{"compound": "K4FeSe4", "space_group": "P42/nmc", "method": "r²SCAN+rVV10", "energy above hull [meV/atom]": 65, "cohesive energy [eV/atom]": 3.22, "states at Fermi level [per eV per atom]": 0.40, "unenhanced Sommerfeld coefficient [mJ/(mol K²)]": 8.55, "density [g/cm³]": 3.10}
{"compound": "B2InIr5Mg2", "space_group": "P4/mbm", "method": "r2SCAN", "energy above hull [meV/atom]": 0.0, "cohesive energy [eV/atom]": 5.85, "states at Fermi level [per eV per atom]": 0.25, "unenhanced Sommerfeld coefficient [mJ/(mol K²)]": 5.9, "density [g/cm³]": 13.86, "formation energy with spin-orbit coupling [eV/atom]": -0.442}
{"compound": "Sc2HfIn", "space_group": "P21/m", "method": "r2SCAN", "energy above hull [meV/atom]": 91, "cohesive energy [eV/atom]": 4.47, "states at Fermi level [per eV per atom]": 0.55, "unenhanced Sommerfeld coefficient [mJ/(mol K²)]": 5.20, "density [g/cm³]": 7.03, "formation energy with spin-orbit coupling [eV/atom]": -0.269}
{"compound": "Sr4Mo3O10", "space_group": "Immm", "method": "r²SCAN+U", "energy above hull [meV/atom]": 26, "states at Fermi level [per eV per atom]": 0.12, "unenhanced Sommerfeld coefficient [mJ/(mol K²)]": 4.8, "density [g/cm³]": 5.79}
{"compound": "EuN5Np4", "space_group": "R-3m", "method": "r2SCAN", "energy above hull [meV/atom]": 9, "cohesive energy [eV/atom]": 5.88, "states at Fermi level [per eV per atom]": 0.65, "unenhanced Sommerfeld coefficient [mJ/(mol K²)]": 15.4, "density [g/cm³]": 12.58, "formation energy with spin-orbit coupling [eV/atom]": -1.537}
{"compound": "Al2CaZn5", "space_group": "Immm", "method": "r2SCAN", "energy above hull [meV/atom]": 79, "cohesive energy [eV/atom]": 2.24, "states at Fermi level [per eV per atom]": 0.25, "unenhanced Sommerfeld coefficient [mJ/(mol K²)]": 4.72, "density [g/cm³]": 4.92}
{"compound": "Al2Si4Y3", "space_group": "C2/m", "method": "r2SCAN", "energy above hull [meV/atom]": 57, "cohesive energy [eV/atom]": 4.85, "states at Fermi level [per eV per atom]": 0.38, "unenhanced Sommerfeld coefficient [mJ/(mol K²)]": 8.10, "density [g/cm³]": 4.05}
{"compound": "BiFeLa2Y", "space_group": "P4/mmm", "method": "r²SCAN+rVV10", "energy above hull [meV/atom]": 189, "cohesive energy [eV/atom]": 4.43, "states at Fermi level [per eV per atom]": 0.68, "unenhanced Sommerfeld coefficient [mJ/(mol K²)]": 8.00, "density [g/cm³]": 7.58, "formation energy with spin-orbit coupling [eV/atom]": -0.354}
{"compound": "Co2GePt2Si", "space_group": "P4mm", "method": "r2SCAN", "energy above hull [meV/atom]": 119, "cohesive energy [eV/atom]": 5.21, "states at Fermi level [per eV per atom]": 0.50, "unenhanced Sommerfeld coefficient [mJ/(mol K²)]": 7.08, "density [g/cm³]": 12.8, "formation energy with spin-orbit coupling [eV/atom]": -0.290}
{"compound": "Pd12Pt6Sn", "space_group": "R-3", "method": "r2SCAN", "energy above hull [meV/atom]": 6, "cohesive energy [eV/atom]": 4.69, "states at Fermi level [per eV per atom]": 1.40, "unenhanced Sommerfeld coefficient [mJ/(mol K²)]": 62.7, "density [g/cm³]": 14.74, "formation energy with spin-orbit coupling [eV/atom]": -0.139}
{"compound": "IrY2Zn16", "space_group": "R3m", "method": "r2SCAN", "energy above hull [meV/atom]": 14, "cohesive energy [eV/atom]": 2.35, "states at Fermi level [per eV per atom]": 0.40, "unenhanced Sommerfeld coefficient [mJ/(mol K²)]": 17.7, "density [g/cm³]": 8.02, "formation energy with spin-orbit coupling [eV/atom]": -0.305}
{"compound": "Fe2Ge2Sr", "space_group": "C2/m", "method": "r2SCAN", "energy above hull [meV/atom]": 91, "cohesive energy [eV/atom]": 4.04, "states at Fermi level [per eV per atom]": 0.38, "unenhanced Sommerfeld coefficient [mJ/(mol K²)]": 4.50, "density [g/cm³]": 6.13}
{"compound": "MnRu2", "space_group": "C2/m", "method": "r2SCAN", "energy above hull [meV/atom]": 26, "cohesive energy [eV/atom]": 5.33, "states at Fermi level [per eV per atom]": 0.74, "unenhanced Sommerfeld coefficient [mJ/(mol K²)]": 5.22, "density [g/cm³]": 10.56}
{"compound": "AcSnH", "space_group": "Cmcm", "method": "r2SCAN", "energy above hull [meV/atom]": 0.0, "cohesive energy [eV/atom]": 3.84, "states at Fermi level [per eV per atom]": 0.21, "unenhanced Sommerfeld coefficient [mJ/(mol K²)]": 1.47, "density [g/cm³]": 8.17, "formation energy with spin-orbit coupling [eV/atom]": -0.796}
{"compound": "Hf4GaN2", "space_group": "Cmcm", "method": "r2SCAN", "energy above hull [meV/atom]": 51, "cohesive energy [eV/atom]": 6.71, "states at Fermi level [per eV per atom]": 0.31, "unenhanced Sommerfeld coefficient [mJ/(mol K²)]": 5.18, "density [g/cm³]": 12.89, "formation energy with spin-orbit coupling [eV/atom]": -1.304}
{"compound": "CrRh", "space_group": "Pmma", "method": "r2SCAN", "energy above hull [meV/atom]": 0.0, "cohesive energy [eV/atom]": 4.62, "states at Fermi level [per eV per atom]": 0.85, "unenhanced Sommerfeld coefficient [mJ/(mol K²)]": 4.00, "density [g/cm³]": 9.53}